Computed values

We ran DFT-PBEsol on SrPd3Be2 in P6/mmm and found that its formation energy per atom is -0.6 eV per atom. We ran PET-OMat-S (machine-learned potential) on Al4PN3 in R3m, #160 and found that its formation energy per atom is -1.0 eV per atom.